Computed values

[r2SCAN+U] MgCo4O8 in C2/m, no. 12: mean Bader basin volume (Mg) = 4.6 Å³, mean Bader basin volume (Co) = 6.9 Å³, mean Bader basin volume (O) = 11.8 Å³
[r²SCAN] Y6C2OSe3 in C2/m, no. 12: mean Bader basin volume (Y) = 14.9 Å³, mean Bader basin volume (C) = 21.1 Å³, mean Bader basin volume (O) = 16.3 Å³, mean Bader basin volume (Se) = 29.2 Å³
[r²SCAN] CaY2Sn2 in P4/mbm, no. 127: mean Bader basin volume (Y) = 22.3 Å³, mean Bader basin volume (Ca) = 15.5 Å³, mean Bader basin volume (Sn) = 41.5 Å³
[r2SCAN+rVV10] Sr2CuAsP in Pmmn: mean Bader basin volume (Sr) = 19.6 Å³, mean Bader basin volume (Cu) = 16.5 Å³, mean Bader basin volume (As) = 38.5 Å³, mean Bader basin volume (P) = 31.0 Å³